Simulation summary

| Formula | Symmetry | Method | Remark | Net magnetic moment [μB per formula unit] |
|---|---|---|---|---|
| intermetallic Fe5Co4Ni | #123 | WC | another spin order may be lower | 21.99 |
| SrGeO3 | Pm-3m | r2SCAN+rVV10 | - | 0.00 |
| Cu2Ge3O8 | #12 | HSE | not the ground state | 2.00 |
| 1T-PdSe2 | #164 | r2SCAN+rVV10 | - | 0.00 |
| intermetallic HgFeRh4Al2 | #123 | DFT-LDA | another spin order may be lower | 4.36 |
| TlBi8In2RhTa4O28 | #1 | HSE | - | 0.00 |
| BaSi2Se5 | #62 | r2SCAN+rVV10 | - | 0.00 |